Computed values

crystal	space group	method	remark	result
Ta5Au	Cmmm, #65	HSEsol	-	cell volume (12 atoms) 208.3 Å³
BaWS4	P2_1/c, #14	r2SCAN	-	cell volume (24 atoms) 682.6 Å³
USi2	I41/amd	MACE-MPA-0 (a learned potential that was trained on PBE), at its own relaxed structure and not DFT's	-	cell volume 215.2 Å³; number of atoms in the cell 12
BaSrGeO4	Pnma	r2SCAN	-	cell volume (Z = 4) 440.2 Å³
MnCoSb4	P2/m, #10	PBE	doubtful	cell volume (6 atoms) 133.6 Å³
InGa3P3As	R3m, #160	PBEsol	-	cell volume (hexagonal axes) 527.8 Å³; number of atoms in the cell 24
Ir2InGe	P4/mmm	MS-PBEl	-	cell volume (Z = 1) 61.68 Å³
BaPd2P4	I4/mmm, #139	HISS+SOC	-	cell volume 276.1 Å³; number of formula units Z 2
La3LuO6	R-3, #148	PBE	-	cell volume (hexagonal axes) 1036 Å³; number of formula units Z 6
Ga6SbAs5	Cm, #8	GFN1-xTB (tight binding)	-	cell volume (Z = 2) 628.4 Å³; volume per atom 26.18 Å³
Ca3Pd2Si4	C2/m	r2SCAN	-	cell volume 356.4 Å³; number of atoms in the cell 18
HAlS2	Pnma, #62	PBE	doubtful: it relaxed to a cell whose proportions differ from the given one's by over 8%	cell volume (16 atoms) 288.0 Å³
Ge2Sb2Te5	Cm	PET-OMAD-S (machine-learned potential)	-	cell volume (Z = 2) 537.0 Å³
bcc Cs	-	r2SCAN	-	cell volume (2 atoms) 244.0 Å³
Li2CuAs	F-43m, #216	r2SCAN	-	cell volume 209.1 Å³; number of formula units Z 4
Zn6GeO8	Fm-3m, #225	LDA	-	cell volume (Z = 4) 597.0 Å³
CsRbCd2P2	P4mm, #99	PBEsol	-	cell volume 166.9 Å³; number of atoms in the cell 6; volume per atom 27.81 Å³
AgInPBr	I212121	PET-MAD-S 1.6 (machine-learned potential)	-	cell volume 455.8 Å³; number of formula units Z 4
CdCu	P4mm, #99	PBE+D3	-	cell volume (6 atoms) 94.76 Å³
K2HfWO6	Fm-3m	MS-B86bl	-	cell volume (Z = 4) 527.8 Å³
3C-GaP	-	PET-OMat-S (machine-learned potential)	-	cell volume 166.9 Å³; number of atoms in the cell 8
Sc2Nb2Fe2SiGe3	Cm, #8	MACE-MPA-0 (machine-learned potential)	-	cell volume (20 atoms) 319.7 Å³
EuAsO4	I4_1/amd, #141	HSE06+D3	-	cell volume 322.3 Å³; number of formula units Z 4
BaSnZr2O6	Pmm2, #25	LDA	-	cell volume 142.4 Å³; number of formula units Z 1
YScRhPd	Imm2, #44	PBEsol	-	cell volume (8 atoms) 147.6 Å³
FrCsAgInCl6	F-43m, #216	PBEsol+SOC	-	cell volume 1127 Å³; number of atoms in the cell 40
Cu3Au7	C2/m, #12	r2SCAN	-	cell volume 316.6 Å³; number of formula units Z 2; volume per atom 15.83 Å³
Pd3Cu	I4/mmm, #139	EAM (force field)	-	cell volume 112.9 Å³; number of formula units Z 2; volume per atom 14.11 Å³
Ba3InS4Cl	I4/mcm	rVV10	-	cell volume 1028 Å³; number of atoms in the cell 36
Mg4Ga2AsPN8	Pm, #6	PET-MAD-S 1.6 (machine-learned potential)	-	cell volume 182.2 Å³; number of atoms in the cell 16
Li4Sr3SnSiN6	Cm	MACE-MPA-0 (machine-learned potential)	-	cell volume (Z = 2) 409.9 Å³; volume per atom 13.66 Å³
Ti4B2SnPb	P2/m, #10	MACE-MPA-0 (machine-learned potential)	-	cell volume (8 atoms) 131.2 Å³